Crystal, Space group, Case, Functional, Remark, Result
PbBiBS4, P21, -, r2SCAN+rVV10 shifted to the HSE06 gap, -, refractive index at 589 nm nearly normal to the ab plane 2.87; n(589 nm) at 7° from the a axis 3.03; b-axis refractive index at 589 nm 3.37
LiVP2O7, P21, T = 300 K, r2SCAN+U, -, lattice thermal conductivity 5.4 W/(m·K); lattice thermal conductivity κl in the absence of isotopic disorder 5.4 W/(m·K); lattice thermal conductivity including grain-boundary scattering (100 nm grains) 3.4 W/(m·K); phonon thermal diffusivity 2.4 mm²/s; CV/V 2.23 MJ/(m³ K); anharmonic phonon linewidth as a percentage of phonon frequency (weighted by heat capacity) 1.6
Cs2CaSnO4, P-1, P-1 order, HSE12s, doubtful: it includes the strain energy of another functional's geometry, ΔE vs. P2/m order -18.48 meV atom⁻¹
strontium magnesium antimonide SrMgSb, I4/mmm, -, PET-MAD-S 1.6 (machine-learned potential), -, cell volume per atom 29.5 Å³ per atom
HfSi/ZnTe(001) Schottky junction, -, -, r2SCAN with HSE06 band edges, this method failed a lab check: a barrier's change between two contacts on one III–V crystal; this method failed a lab check: a barrier's change between two nitrides or other such compounds on Si or Ge, Schottky barrier Φn 1.23 eV; Schottky barrier Φp 0.73 eV
thallium hafnium selenide Tl2HfSe3, P21/m, "Tl on the Se site, 2e position (0.45, 0.25, 0.29), grown under conditions most conducive to this defect", r2SCAN+rVV10 with HSE06 band edges, further charges may be stable, ΔHf (EF = E_VBM + Eg/2) 2.19 eV
sodium cadmium iridium oxide Na3Cd2IrO6, C2/m, -, DFT-r2SCAN, -, N(EF) 0.078 per eV per atom
Au3Al8 intermetallic, Cmmm, -, DFT-r2SCAN, -, net magnetization 0.00 μB/atom
zirconium zinc carbide Zr3ZnC, Pm-3m, -, DFT-PBEsol, -, lowest ω_opt(Γ) (< 0 if imaginary) 119.1 cm^-1
HfTiSn, P63/mmc, -, DFT-r2SCAN, -, N(EF) 0.22 per eV per atom
Sr2Ac3PaN6, C2/m, -, DFT-r2SCAN, -, effective electron mass at 15° to the a direction 0.46 m_0; effective electron mass at 15° to the ab-plane normal 0.59 m_0; effective electron mass in the b direction 2.6 m_0
calcium yttrium scandium selenide Ca4Y3ScSe8, R-3m, -, DFT-r2SCAN, -, product of resistivity and electron mean free path along the least favourable axis 29.4 ×10⁻¹⁶ Ω m²
K4(H3PO4)(HSO4)2(SO4), P1, -, DFT-r2SCAN, -, S 3p PDOS per atom integrated over occupied states 1.3; occupied S 3p band centre relative to the VBM -5.80 eV; O 2p PDOS per atom integrated over occupied states 4.9; occupied O 2p band centre relative to the VBM -2.87 eV
YNi3Cu2 intermetallic, P6/mmm, -, DFT-r2SCAN, -, Y 4d partial density of states at the Fermi level per eV per Y atom 0.40; Ni 3d partial density of states at the Fermi level per eV per Ni atom 0.82; Cu 3d partial density of states at the Fermi level per eV per Cu atom 0.11
SbGaO2Se, P4mm, "(001) biaxial strain, ε = +1.5%", DFT-HSE06, -, calculated minimum vertical band gap 2.389 eV; median energy of optical transitions 5.513 eV; strain-induced change in total energy 5.394 meV atom⁻¹; mean in-plane stress (negative in compression) 3.571 GPa
Sr3Ga3TaSi2O14, P321, -, DFT-HSE06, -, calculated lowest direct bandgap 5.90 eV; calculated band gap with SOC 5.81 eV; calculated min. direct gap (incl. SOC) 5.89 eV